Computed values

We ran r2SCAN with HSE06 band edges on Ni substituting for Na (NiNa) in monoclinic B1 Na3 P2 (P21/c, monoclinic) (site 4e at 0.26 0.71 0.18, in the growth that favours it most) and found that its formation energy at the VBM for charge state -3 is 9.51 eV. When interstitial H (H(i)) in hexagonal S2 Se4 W3 (P-6m2, hexagonal) (in the growth that favours it most) is calculated with r2SCAN+rVV10 with HSE06 band edges (remark: further charges may be stable; The perfect crystal gains by a distortion that a defect or a carrier set off in another calculation, so it is probably unstable at 0 K, and these numbers are for the undistorted form), the formation energy at the VBM for charge state +1 is 1.56 eV and the formation energy at the VBM for charge state -1 is 3.50 eV. We ran r2SCAN with HSE06 band edges on C substituting for Ge (CGe) in orthorhombic Ca2 Ge1 (Pnma, orthorhombic) (in the growth that favours it most) and found that its formation energy at the VBM for charge state +2 is 2.34 eV, its formation energy at the VBM for charge state +1 is 2.32 eV and its formation energy at the VBM for charge state 0 is 1.70 eV. We ran r2SCAN with HSE06 band edges on interstitial H in half-Heusler ScNiBi (F-43m) (in the growth that favours it most) (remark: further charges may be stable) and found that its formation energy at the VBM for charge state +1 is 1.47 eV and its formation energy at the VBM for charge state -1 is 1.88 eV. We ran r2SCAN with HSE06 band edges on a N vacancy (VN) in anti-ReO3 Cu3N (in equilibrium with the phases into which the crystal would decompose) and found that its formation energy at the VBM for charge state +1 is 0.27 eV and its formation energy at the VBM for charge state 0 is 1.12 eV. We ran r2SCAN with HSE06 band edges on antisite Mg on the Sn sublattice (MgSn) in tetragonal Mg1 N2 Sn1 (I-42d, tetragonal) (in equilibrium with the phases into which the crystal would decompose) (remark: further charges may be stable) and found that its formation energy at the VBM for charge state -1 is 4.48 eV and its formation energy at the VBM for charge state -2 is 5.89 eV. When interstitial In in In2Se3 (Imm2) (in the growth that favours it most) is calculated with r2SCAN+rVV10 with HSE06 band edges (remark: further charges may be stable), the formation energy at the VBM for charge state +3 is -0.69 eV and the formation energy at the VBM for charge state +1 is 1.07 eV. We ran r2SCAN with HSE06 band edges on Tb on Cd's site in Cu2CdSiTe2S2 (Fmm2) (in the growth that favours it most) and found that its formation energy at the VBM for charge state +1 is 0.45 eV, its formation energy at the VBM for charge state 0 is 1.60 eV and its formation energy at the VBM for charge state -1 is 3.18 eV. We ran r2SCAN with HSE06 band edges on a Zn vacancy (VZn) in tetragonal Be1 S5 Zn4 (I-4m2, tetragonal) (site 4e at 0 0 0.2, in the growth that favours it most) (remark: further charges may be stable) and found that its formation energy at the VBM for charge state +4 is 2.30 eV, its formation energy at the VBM for charge state +3 is 1.82 eV, its formation energy at the VBM for charge state +2 is 1.85 eV, its formation energy at the VBM for charge state 0 is 2.77 eV, its formation energy at the VBM for charge state -1 is 3.21 eV and its formation energy at the VBM for charge state -2 is 4.45 eV. We ran r2SCAN+rVV10 with HSE06 band edges on Ge substituting for As (GeAs) in orthorhombic SiAs2 (site 4h at 0.1 0.61 0.5, in the growth that favours it most) and found that its formation energy at the VBM for charge state +1 is 1.18 eV, its formation energy at the VBM for charge state 0 is 0.89 eV and its formation energy at the VBM for charge state -1 is 1.39 eV. We ran r2SCAN with HSE06 band edges on C on O's site in Y6MoO12 (R-3) (site 18f at 0.03 0.22 0.4, in the growth that favours it most) (remark: further charges may be stable) and found that its formation energy at the VBM for charge state +4 is -5.85 eV and its formation energy at the VBM for charge state +3 is -3.47 eV. We ran r2SCAN+rVV10 with HSE06 band edges on interstitial Ni (Ni(i)) in rhombohedral GeTe (in the growth that favours it most) and found that its formation energy at the VBM for charge state +3 is 2.17 eV, its formation energy at the VBM for charge state +2 is 1.75 eV, its formation energy at the VBM for charge state 0 is 1.27 eV, its formation energy at the VBM for charge state -1 is 2.19 eV and its formation energy at the VBM for charge state -2 is 3.04 eV. When Sn substituting for In (SnIn) in tetragonal Ba2 F1 In1 O3 (P4/nmm, tetragonal) (in the growth that favours it most) is calculated with r2SCAN with HSE06 band edges, the formation energy at the VBM for charge state +1 is -1.83 eV and the formation energy at the VBM for charge state -1 is 4.50 eV. We ran r2SCAN+rVV10 with HSE06 band edges on interstitial H (H(i)) in 2H-WTe2 (in the growth that favours it most) and found that its formation energy at the VBM for charge state +1 is 0.52 eV, its formation energy at the VBM for charge state 0 is 1.42 eV, its formation energy at the VBM for charge state -1 is 2.67 eV and its formation energy at the VBM for charge state -2 is 4.22 eV. When antisite Se on the B sublattice (SeB) in tetragonal Ag1 B1 Se2 (I-42d, tetragonal) (in the growth that favours it most) is calculated with r2SCAN with HSE06 band edges (remark: further charges may be stable), the formation energy at the VBM for charge state 0 is 1.70 eV, the formation energy at the VBM for charge state -1 is 2.54 eV, the formation energy at the VBM for charge state -2 is 4.18 eV and the formation energy at the VBM for charge state -3 is 6.19 eV. We ran r2SCAN with HSE06 band edges on C substituting for O (CO) in orthorhombic Ga1 N1 O2 Zn2 (Cmc21, orthorhombic) (in equilibrium with the phases into which the crystal would decompose) (remark: further charges may be stable) and found that its formation energy at the VBM for charge state +2 is 1.72 eV, its formation energy at the VBM for charge state +1 is 3.07 eV, its formation energy at the VBM for charge state 0 is 4.26 eV and its formation energy at the VBM for charge state -1 is 6.24 eV.